Formula	Symmetry	Theory	Result
BaAsO3	P1, #1	r2SCAN shifted to the HSE06 gap	static refractive index n(0) 1.77; electronic part of the relative permittivity (ε_el) 3.12; 589 nm refractive index 1.79; long-wavelength birefringence 0.065; birefringence Δn at 589 nm 0.070; Abbe coefficient 39
BaSrMnTe3	Pnma, #62	r2SCAN+rVV10	absolute value of the spin moment μ_S at the Mn site (SOC included) 4.29 Bohr magnetons